First-principles data

[r2SCAN+U+rVV10] tetragonal V2Y2Si3O12 (space group I-42d, No. 122) (remark: the magnetic order is undecided): total spin moment = 0.00 μB per formula unit
[r2SCAN+U] rhombohedral NpIn2HgCl6 (space group R3, No. 146): total spin moment = 3.0 μB per formula unit
[r2SCAN] hexagonal BeCuLi4Si2 (space group P-6m2, No. 187): total spin moment = 0.00 μB per formula unit
[r2SCAN] triclinic ZrMnSiO5 (space group P-1, No. 2): total spin moment = 0.00 μB per formula unit
[r2SCAN+rVV10] NbW3S8 (space group Pmm2): total spin moment = 0.00 μB per formula unit
[r2SCANh] monoclinic MoP2O8 (space group C2, No. 5): total spin moment = 0.00 μB per formula unit
[HSE06] CdZn3O4 (space group P3m1): total spin moment = 0.00 μB per formula unit
[r2SCAN] orthorhombic PbCu2Se2O6Br2 (space group Cmcm, No. 63): total spin moment = 0.00 μB per formula unit
[LDA] tetragonal Au7CoSi2 (space group I4/mmm, No. 139) (remark: another spin order may be lower): total spin moment = 1.9 μB per formula unit
[r2SCAN] YbMg2Bi2 (space group P-3m1): total spin moment = 0.00 μB per formula unit
[WC] orthorhombic Ni2PdFeB2 (space group Fmm2, No. 42) (remark: not the ground state): total spin moment = 2.14 μB per formula unit
[r2SCAN+rVV10] trigonal Sr2BaSb2 (space group P-3m1, No. 164): total spin moment = 0.00 μB per formula unit
[r2SCAN] monoclinic Ir2Mn6N (space group C2/m, No. 12): total spin moment = 7.87 μB per formula unit
[r2SCAN] monoclinic ReSr2LiN4 (space group P21/m, No. 11): total spin moment = 0.00 μB per formula unit
[r2SCAN+rVV10] rhombohedral PtLu2Te2 (space group R-3m, No. 166): total spin moment = 0.00 μB per formula unit
[r2SCAN] V3MoMn4 (space group Pmmm): total spin moment = 1.9 μB per formula unit